Simulation summary

| Compound | Space group | Functional | Magnetic moment [μB per formula unit] |
|---|---|---|---|
| cubic NbTiCo₄ intermetallic | F4̄3m | PBEsol | 0.43 |